| Compound | Space group | Functional | Remark | Result |
|---|---|---|---|---|
| Sc3Ga3WO12 | R3 | revTPSS | - | cell volume V (hexagonal axes) 626.2 Å³; number of atoms in the cell 57 |
| Y3Zn2Al3 | #63 | r2SCAN+D3(BJ)-ATM | - | cell volume V (Z = 4) 680.7 Å³ |
| Nb3Zr2W3 | #71 | r²SCAN | - | cell volume V (Z = 2) 290.0 Å³ |
| ordered Ta0.4Nb0.6C | #12 | PET-OMat-S (machine-learned potential) | - | cell volume V 227.1 Å³; number of atoms in the cell 20; volume per atom 11.36 Å³ |
| Ge5S2Se2Te | #166 | GGA-PBEsol | - | cell volume V (hexagonal axes) 638.2 Å³; number of formula units Z 3; volume per atom 21.27 Å³ |
| fluorite-type lanthanum dihydride | #225 | B3LYP | - | cell volume V (Z = 4) 186.5 Å³ |
| SrCoInO6 | #163 | PET-OMat-S (machine-learned potential) | - | cell volume V (18 atoms) 260.1 Å³ |
| LiTi2Rh4In | P4/mmm | r²SCAN | - | cell volume V 115.4 Å³; number of atoms in the cell 8 |
| Ti2IrO5 | #12 | r²SCAN | - | cell volume V (32 atoms) 378.2 Å³ |
| Lu2Mn2O3Se2 | #139 | r²SCAN | not the ground state; doubtful | cell volume V 295.9 Å³; number of formula units Z 2; volume per atom 16.44 Å³ |
| UNiSn5 | P4/mmm | DFT-LDA | - | cell volume V 151.4 Å³; number of atoms in the cell 7; volume per atom 21.62 Å³ |
| NH4Te2·NH3 | #1 | r2SCAN+rVV10 | - | cell volume V (11 atoms) 148.4 Å³ |
| MgAlIn2 | F222 | PET-OMat-S (machine-learned potential) | - | cell volume V 364.1 Å³; number of formula units Z 4 |
| SrBi2Te4 | #166 | r2SCAN+rVV10 | - | cell volume V (hexagonal axes) 753.7 Å³; number of formula units Z 3 |
| NaSeBr4 | #2 | r2SCAN+rVV10 | - | cell volume V 179.3 Å³; number of formula units Z 1 |
| Ru2CuAl | #47 | AM05 | - | cell volume V (4 atoms) 51.20 Å³ |
| Ag2Au6GeSb | #5 | HSE | - | cell volume V (20 atoms) 366.8 Å³ |
| Ti2Nb3N5 | #12 | CHGNet 0.3.0 (machine-learned potential) | - | cell volume V 209.2 Å³; number of atoms in the cell 20 |
| BeV2O6 | #5 | r²SCAN | - | cell volume V 211.0 Å³; number of atoms in the cell 18 |
| strontium molybdate (SrMoO4) | #166 | r²SCAN | - | cell volume V (hexagonal axes, Z = 3) 217.7 Å³ |
| MoNb6Pd | #139 | TM | - | cell volume V 274.2 Å³; number of formula units Z 2 |
| PbHgSe2 | #26 | MACE-MPA-0 (machine-learned potential) | - | cell volume V 277.0 Å³; number of atoms in the cell 8 |
| AgSnTe2 | R-3m | r2SCAN+rVV10 | - | cell volume V (hexagonal axes) 326.5 Å³; number of atoms in the cell 12 |
| Zr2RhP | #38 | GGA-PBEsol | - | cell volume V 138.1 Å³; number of atoms in the cell 8; volume per atom 17.26 Å³ |